Simulation summary

Compound, Symmetry, Functional, Result
ordered Zr2Ge0.5Si0.5, I422, MS-B86bl, volume of the conventional unit cell 236.2 Å³; number of atoms in the cell 12; volume per atom 19.68 Å³
YSc2N3, Immm, PBEsol, volume of the conventional unit cell 147.1 Å³; number of atoms in the cell 12
CoNi2Cu2, I4mm, EAM (force field), volume of the conventional unit cell (Z = 2) 113.2 Å³
Zr4Rh4Bi3Sb, P-43m, vdW-DF3-opt1, volume of the conventional unit cell (Z = 1) 257.2 Å³
YbYInH2, I4mm, r2SCAN, volume of the conventional unit cell 176.3 Å³; number of atoms in the cell 10
Rb2Co[B6O7(OH)6]2·4H2O, P-1, r2SCAN+U, volume of the conventional unit cell (Z = 1) 610.4 Å³
NaCaAs, F-43m, r2SCAN, volume of the conventional unit cell 331.6 Å³; number of formula units Z 4
LaYBi2, R-3m, r2SCAN+rVV10, "volume of the conventional unit cell (hexagonal axes, Z = 3) 404.4 Å³"
Ca2Ti5O12, P-1, r2SCAN, volume of the conventional unit cell (Z = 1) 209.6 Å³; volume per atom 11.03 Å³
SiPdGe, P-62m, PBEsol, volume of the conventional unit cell (9 atoms) 154.0 Å³; volume per atom 17.11 Å³
Ti2Cu7, Fmmm, r2SCAN, volume of the conventional unit cell (Z = 4) 455.1 Å³; volume per atom 12.64 Å³
Hg2Mg5S4Se3, R3m, PET-MAD-S 1.6+D3(BJ) (machine-learned potential), "volume of the conventional unit cell (hexagonal axes, 42 atoms) 1041 Å³"
Ga2Al2BAs5, R3m, r2SCAN, volume of the conventional unit cell (hexagonal axes) 631.7 Å³; number of formula units Z 3
Hf2C, P-31m, PET-OMAD-S (machine-learned potential), volume of the conventional unit cell (9 atoms) 142.4 Å³
Rb3TaS2Se2, Fmm2, LDA, volume of the conventional unit cell (Z = 4) 1002 Å³
Zn2SiSe4, I-42m, r2SCAN, volume of the conventional unit cell 335.9 Å³; number of formula units Z 2; volume per atom 23.99 Å³
rutile niobium dioxide, -, SevenNet-0 (machine-learned potential), volume of the conventional unit cell (Z = 2) 73.30 Å³
Ag, C2/m, EAM (force field), volume of the conventional unit cell 34.21 Å³; number of atoms in the cell 2
Sr2CdAs2, Cmc21, SG4, volume of the conventional unit cell 560.7 Å³; number of atoms in the cell 20; volume per atom 28.03 Å³
TlCuO, P41, HSE06, volume of the conventional unit cell 261.0 Å³; number of formula units Z 4
MoZn3Ga3, R-3m, PET-MAD-S 1.6 (machine-learned potential), "volume of the conventional unit cell (hexagonal axes, Z = 3) 334.6 Å³"
In5NAs3Sb, R3m, r2SCAN, "volume of the conventional unit cell (hexagonal axes, Z = 3) 809.6 Å³"
Ba3Si4H2, R-3m, r2SCAN+rVV10, "volume of the conventional unit cell (hexagonal axes, Z = 3) 631.5 Å³"
Ga2Al3P5, R3m, r2SCAN, volume of the conventional unit cell (hexagonal axes) 611.5 Å³; number of formula units Z 3
HfTiSi2O8, Pm, PBE, volume of the conventional unit cell 117.9 Å³; number of atoms in the cell 12
TaWMo, Fmm2, PBEsol, volume of the conventional unit cell (Z = 4) 193.5 Å³
GaAlO3, Cc, MACE-MPA-0 (machine-learned potential), volume of the conventional unit cell (Z = 4) 265.2 Å³
Zr3Ni4As2Sb2, I-42m, SevenNet-0 (machine-learned potential), volume of the conventional unit cell (Z = 2) 423.8 Å³; volume per atom 19.26 Å³
As2S2Se, I41md, r2SCAN+D3(BJ), volume of the conventional unit cell (Z = 4) 575.6 Å³
Y2Sc2AlN5, R3m, PBEsol, "volume of the conventional unit cell (hexagonal axes, 30 atoms) 355.3 Å³"
LaIr2B2N, I4/mmm, PBEsol, volume of the conventional unit cell 150.9 Å³; number of formula units Z 2
SrCaMo2O8, I-4, r2SCAN, volume of the conventional unit cell (24 atoms) 331.0 Å³